First-principles data

r²SCAN+rVV10 run on monoclinic AsSc3Te3 (P21/m) finished: D(E_F) with spin-orbit interaction = 0.11 per eV per atom
r²SCAN+rVV10 run on pyrophyllite dehydroxylate (Al2O11Si4) finished: percent change in lattice parameter a per 1% change in volume = 0.17, per cent change in b-axis length for a unit-cell volume change of 1 per cent = 0.13, percentage change in lattice constant c for a volume change of 1% = 0.66